DFT results

ilmenite CdSnO3 (R-3) by SevenNet-l3i5+D3(BJ) (machine-learned potential) -> volume of the unit cell (hexagonal axes) 399.6 Å³, number of atoms in the cell 30
HfSiC2 (#186) by DFT-PBEsol -> volume of the unit cell 103.8 Å³, number of formula units Z 2
Ga3ZnSr (#42) by r2SCAN+SOC -> cell volume V 409.8 Å³, number of atoms in the cell 20, volume per atom 20.49 Å³
VZnC (P-3) by DFT (r2SCAN) -> unit-cell volume (72 atoms) 848.2 Å³
HfNa5P3 (#14) by hybrid DFT (HSE06) -> volume of the conventional unit cell 818.6 Å³, number of atoms in the cell 36, volume per atom 22.74 Å³
Ba5Sb2OSe (#123) by hybrid DFT (HSE06) -> unit-cell volume 334.3 Å³, number of atoms in the cell 9
TiSbP3 (Pm) by DFT (r2SCAN) -> cell volume V 94.42 Å³, number of atoms in the cell 5
β-TaNO (P21/c) by MACE-MPA-0 (machine-learned potential) -> cell volume V 130.4 Å³, number of atoms in the cell 12